Simulation summary

r2SCAN gives a (001)-oriented tetragonal Y2Zr8O19 surface in P-4m2 (top layer O, then Zr, O, O and Zr and, on the other side, top layer O, then Y) a mean specific surface energy of 1.57 J/m2, an occupied surface-state energy referenced to the valence band top of 0.30 eV and a mean tensile surface stress τ (in-plane average) of 1.9 N/m.